Simulation summary

[r2SCAN, quasi-harmonic to first order, at constant pressure, with the electrons' part, if any] lithium barium fluoride (LiBaF3) (Pm-3m, #221): C_p(300 K) from r2SCAN = 115.5 J/(mol K)
[r2SCAN, quasi-harmonic to first order, at constant pressure, with the electrons' part, if any] NaPd2In (I4/mmm): C_p(300 K) from r2SCAN = 100.4 J/(mol K)
[r2SCAN, quasi-harmonic to first order, at constant pressure, with the electrons' part, if any] BiRhTb (P6_3mc, #186): C_p(300 K) from r2SCAN = 76.5 J/(mol K)
[r2SCAN, quasi-harmonic to first order, at constant pressure, with the electrons' part, if any] Li2AgCl3 (P-3m1): C_p(300 K) from r2SCAN = 153.6 J/(mol K)
[r2SCAN, quasi-harmonic to first order, at constant pressure, with the electrons' part, if any] PbTl2Sb (P4/nmm, #129): C_p(300 K) from r2SCAN = 107.6 J/(mol K)
[r2SCAN, quasi-harmonic to first order, at constant pressure] LaBa2SbO6 (R-3, #148): C_p(300 K) from r2SCAN = 211 J/(mol K)
[r2SCAN, quasi-harmonic to first order, at constant pressure, with the electrons' part, if any] AcTeBr (P4/nmm, #129): C_p(300 K) from r2SCAN = 75.3 J/(mol K)
[r2SCAN, quasi-harmonic to first order, at constant pressure, with the electrons' part, if any] SmNbO4 (C2/c): C_p(300 K) from r2SCAN = 117.0 J/(mol K)
[r2SCAN, quasi-harmonic to first order, at constant pressure, with the electrons' part, if any] Cu2BaSeS (I4mm, #107): C_p(300 K) from r2SCAN = 127.0 J/(mol K)
[r2SCAN, quasi-harmonic to first order, at constant pressure] Li3Br2Cl (P-3m1, #164): C_p(300 K) from r2SCAN = 157.8 J/(mol K)
[r2SCAN, quasi-harmonic to first order, at constant pressure, with the electrons' part, if any] Eu3MgSi2O8 (C2/c): C_p(300 K) from r2SCAN = 265 J/(mol K)
[r2SCAN+rVV10, quasi-harmonic to first order, at constant pressure, with the electrons' part, if any] PrSbTe (P4/nmm): C_p(300 K) from r2SCAN = 75.0 J/(mol K)
[r2SCAN, quasi-harmonic to first order, at constant pressure, with the electrons' part, if any] Ca2RhH6 (Fm-3m): C_p(300 K) from r2SCAN = 114.3 J/(mol K)
[r2SCAN, quasi-harmonic to first order, at constant pressure, with the electrons' part, if any] lithium zirconium nitride (Li2ZrN2) (P-3m1, #164): C_p(300 K) from r2SCAN = 91.5 J/(mol K)
[r2SCAN+rVV10, quasi-harmonic to first order, at constant pressure, with the electrons' part, if any] ditellurium chloride (Te2Cl) (Pnma, #62): C_p(300 K) from r2SCAN = 74.4 J/(mol K)
[r2SCAN, quasi-harmonic to first order, at constant pressure] NpS2 (Fm-3m, #225): C_p(300 K) from r2SCAN = 71.1 J/(mol K)